K₃Pm₂SmO₆ [C2/m, no. 12]; HSE06 (remark: 4f levels left out); theoretical minimum direct band gap 5.33 eV